Computed values

formula  space group  method  remark  result
PbS (lead(II) sulfide)  P4₂/mmc, no. 131  DFT-r2SCAN  -  cell volume 129.9 Å³; number of atoms in the cell 4
VCu₂Zn  P4/mmm, no. 123  MACE-MPA-0 (machine-learned potential)  -  cell volume V (4 atoms) 50.85 Å³
matlockite (PbFCl)  P4/nmm  DFT (LDA)  -  unit cell volume 113.5 Å³; number of formula units Z 2; volume per atom 18.92 Å³
BeSe (beryllium selenide)  P6₃mc, no. 186  r2SCAN+rVV10  -  unit cell volume 136.5 Å³; number of formula units Z 4; volume per atom 17.06 Å³
RbInMo₂O₈ (rubidium indium molybdate)  P-3m1, no. 164  DFT-HSE06  -  unit-cell volume (12 atoms) 231.5 Å³
Rb₂Ga(IO₃)₆  R-3, no. 148  DFT-r2SCAN  -  conventional cell volume (hexagonal axes) 1283 Å³; number of formula units Z 3
Co₃AgAl₄  Im-3m, no. 229  MACE-MPA-0 (machine-learned potential)  -  unit cell volume (16 atoms) 204.3 Å³; volume per atom 12.77 Å³
Ta₄OsBeSi₂  I4/mcm, no. 140  DFT-PBEsol  -  cell volume V (Z = 4) 470.7 Å³
Pb(HCO₂)₂ (lead formate)  P2₁2₁2, no. 18  DFT-r2SCAN  -  unit-cell volume (Z = 2) 236.2 Å³
TiWPtAl3  Amm2  HSEsol  -  cell volume V (12 atoms) 176.7 Å³; volume per atom 14.73 Å³
Ca₄H₂F₂BrCl₃  Fmm2, no. 42  SevenNet-0+D3(BJ) (machine-learned potential)  -  cell volume V 823.2 Å³; number of atoms in the cell 48
SnNb₇S₁₆  Pmma, no. 51  r2SCAN+rVV10  -  cell volume V (Z = 2) 960.5 Å³
In₃Ga₄NAs₆  Cm, no. 8  DFT-HSE06  -  unit-cell volume (Z = 2) 645.0 Å³
O-Ti₂NbAl  -  r2SCAN+rVV10  -  cell volume (16 atoms) 266.1 Å³
GeBiTe2  C2/m  DFT-PBE  doubtful  unit cell volume (32 atoms) 994.6 Å³; volume per atom 31.08 Å³
LiAgSe  F-43m, no. 216  DFT (LDA)  -  volume of the unit cell 220.7 Å³; number of atoms in the cell 12